Simulation summary

Within DFT (PBEsol), ScAl2B4 in Immm, no. 71 is found to have a V/N of 9.7 Å3/atom.

Pt2AgAu in R-3m was studied in r2SCAN meta-GGA, where its crystal density equals 17.84 g/cm3, its signed distance to the hull of all other phases (positive above) equals 20 meV/atom, its E_coh per atom equals 4.44 eV per atom and its DOS at the Fermi level equals 0.42 per eV per atom.

Eu2Si4N7 in F-43m, no. 216 was studied in DFT (PBE), where its B_0 equals 147 GPa.

Mg11Bi8 in P-3m1, no. 164 was studied in DFT (PBE), where its crystal density equals 5.68 g/cm3, its signed distance to the hull of all other phases (positive above) equals 44 meV/atom, its E_coh per atom equals 2.10 eV per atom and its DOS at the Fermi level equals 0.39 per eV per atom.

Within vdW-DF3-opt2, InMoS2 in P-6m2, no. 187 is found to have a magnetic moment of 0.00 μB per atom.

LaSBr in P21/c was studied in DFT (PBE), where its V/N equals 30.5 Å3/atom.

Within r2SCAN meta-GGA, Cu2Cr2O7Cl2 in C2, no. 5 is found to have a highest magnetic moment on any atom of 0.57 μB, a magnetization of 0.00 T and a lowest energy among non-FM spin configurations, referenced to FM of -20 meV per magnetic atom.

Cs2O in Fd-3m, no. 227 was studied in DFT (PBE), where its magnetic moment equals 0.00 μB per atom.

BaRh4Bi12 in Im-3, no. 204 was studied in a learned potential, quasi-harmonic to first order, on a structure that the potential relaxed and DFT didn't, where its MLIP-predicted CLTE at T = 300 K, averaged over the three axes equals 10.3 10⁻⁶/K, its average linear CTE (300–1000 K, MLIP) equals 10.5 10⁻⁶/K, its Grüneisen γ (300 K, ML potential) equals 1.56, its thermal pressure coefficient αK_T at 300 K (MLIP) equals 2.34 MPa/K, its linear thermal expansion coefficient along the a axis at 300 K from a machine-learning potential equals 10.3 10⁻⁶/K and its coefficient of thermal expansion in the b direction at 300 K calculated with a machine learning interatomic potential equals 10.3 10⁻⁶/K.

Within r2SCAN meta-GGA, KInGe2O6 in C2/c, no. 15 is found to have a direction-averaged phonon thermal conductivity of the isotopically pure crystal at 300 K from the Boltzmann transport equation with r2SCAN of 5.26 W m-1 K-1 and a four-phonon (4ph) share of scattering among the phonons responsible for heat transport at 300 K from the Peierls–Boltzmann equation in r2SCAN of 5 %.

MnZrCl6 in R-3, no. 148 was studied in r²SCAN+U, where its computed E_g (direct) equals 3.25 eV.

Within r²SCAN+rVV10, from the optical spectrum, NaHgCl in P4/nmm, no. 129 is found to have a ħω_p (Drude) of 4.26 eV.